DFT results

| Crystal | Symmetry | System | Functional | Remark | Result |
|---|---|---|---|---|---|
| Pd9Cu2In | P4/mmm, #123 | - | DFT (r2SCAN) | - | interband ε2 (3 eV) 9.5; interband ε2 (5 eV) 6.3 |
| Na2AgNiBr6 | P1, #1 | - | r2SCAN+U+rVV10 | - | energy above hull 71 meV/atom; density 4.42 g/cm³ |
| AlSiSe3 | P-31m, #162 | - | r2SCAN+rVV10 | - | mean Bader basin volume (Al) 6.0 Å³; mean Bader basin volume (Si) 10.4 Å³; mean Bader basin volume (Se) 32.5 Å³ |
| orthorhombic CoTe2 | Pnnm | (120) surface | DFT (r2SCAN) | - | surface energy 0.44 J/m2 |
| CaY5Au6 | Cmmm | - | DFT (r2SCAN) | - | width of hyperbolic range 0.00 eV; mean interband ε2 from 800 to 2500 nm 27 |
| Mg8Pd2Zn | C2/m, #12 | - | DFT (r2SCAN) | - | elastic constant (C44) 40.5 GPa; elastic constant (C55) 16.9 GPa; elastic constant (C66) 33.7 GPa; elastic constant (C15) -5.7 GPa; elastic constant (C25) 1.8 GPa; elastic constant (C35) 5.3 GPa |
| TiPd2In | P4/mmm | - | MACE-MPA-0 (machine-learned potential) | - | bulk modulus 105 GPa |
| LiCoAs | P4/nmm, #129 | - | DFT (r2SCAN) | The state that began with all its spins parallel has moments of quite other sizes, and lies 9.1 meV per spin above this order in r2SCAN, which is far less than in the model. So its spins don't follow the model, and none of these values can be relied on | Curie Weiss temperature -161 K |